Calculated properties

| compound | space group | method | remark | mixing enthalpy with respect to P-3m1 KNaCu2Se2 and P-3m1 KLiCu2Se2 [meV per atom] |
|---|---|---|---|---|
| K2NaLiCu4Se4 | C2/m, monoclinic | PBEsol | doubtful: the cell and its end members may not have kept one structure | 15.67 |